Computed values

When Tl2Sn2S3 [I213] is calculated with r²SCAN+rVV10, the theoretical band-gap energy is 1.19 eV.
When LaPtPdAl2(100) surface [P4/nmm] (8.7 Å film) is calculated with HSE12s (remark: doubtful: it includes the strain energy of another functional's geometry), the surface formation energy is 1.29 J/m2.
We ran HSE on Ba4MgSi2N6 [Fddd] and found that its theoretical band-gap energy is 2.55 eV.
We ran r²SCAN on LaNiZn [C2/m] and found that its reflectance at a wavelength of 450 nm is 56 %, its reflectance at a wavelength of 550 nm is 54 %, its reflectance at a wavelength of 633 nm is 56 % and its reflectance at a wavelength of 650 nm is 57 %.
We ran rev-vdW-DF2 on TiSn2Te6 [R-3] (R-3 order with 33% unlike pairs) and found that its electronic density of states near the Fermi level (within about 0.4 eV) is 0.591 states/eV per atom and its relative energy taking the R-3 atomic ordering with 67% unlike-species pairs as zero is 1.321 meV per atom.
We ran r²SCAN on celsian-type BaAl2Ge2O8 and found that its bulk modulus is 80 GPa.
We ran r²SCAN on lanthanum tantalate (LaTaO4) [P2/c] (at 300 K) and found that its κ_ph ∥ a is 6.5 W/(m·K), its lattice thermal conductivity along [010] is 4.9 W/(m·K) and its phonon thermal conductivity parallel to c is 6.7 W/(m·K).
When Sr6YSc(BO3)6 [R-3] is calculated with r²SCAN, the enthalpy of formation is -3.19 eV/atom.